Simulation summary

| Compound | Symmetry | Case | Functional | Force from third-order IFCs as % of that from second-order IFCs at classical thermal displacements | Four-phonon share of heat-carrying phonon scattering in per cent | Percentage of κ_lat carried by phonon coherences |
|---|---|---|---|---|---|---|
| monoclinic Rb3FeO3 | No. 12 | temp. 300 K | r2SCAN+U | 22 | 16 | 28 |